At the r²SCAN level, In2TlH3F6 (No. 12) shows a unit cell volume (24 atoms) of 455.8 Å³ and a volume per atom of 18.99 Å³.
According to r2SCAN+rVV10, TlSeCN (No. 57) has a volume of the unit cell (Z = 4) of 356.2 Å³.
At the r²SCAN level, Hf2Cu2SnSiAs2 (P-4m2) shows a unit cell volume (8 atoms) of 135.8 Å³ and a volume per atom of 16.97 Å³.
At the GGA-PBEsol level, CdIn4P4S (R3m) shows a unit cell volume (hexagonal axes) of 759.5 Å³, a number of atoms in the cell of 30 and a volume per atom of 25.32 Å³.
According to HSE06+D3, 211 MAX phase AlNb2C has a cell volume V of 110.6 Å³ and a number of formula units Z of 2.
At the GGA-PBEsol level, PtRu3Zr4Ge4 (No. 6) shows a unit cell volume (Z = 1) of 198.2 Å³ and a volume per atom of 16.51 Å³.
At the GGA-PBEsol level, In3Ca (No. 221) shows a unit-cell volume (Z = 1) of 99.59 Å³ and a volume per atom of 24.90 Å³.
According to PET-OMAD-S (machine-learned potential), Hg2STe (No. 122) has a volume of the unit cell of 474.3 Å³, a number of formula units Z of 4 and a volume per atom of 29.64 Å³.
According to r²SCAN, Cs2UO4 (I4/mmm) has a unit cell volume of 290.4 Å³ and a number of atoms in the cell of 14.
According to PET-OMat-S (machine-learned potential), Al2Mg3P4 (No. 15) has a volume of the unit cell of 730.7 Å³ and a number of formula units Z of 4.
According to HSE, Pt2Nb (No. 63) has a unit-cell volume (12 atoms) of 192.2 Å³.
According to MACE-MPA-0 (machine-learned potential), In2PbO4 (No. 9) has a unit cell volume (Z = 4) of 544.6 Å³.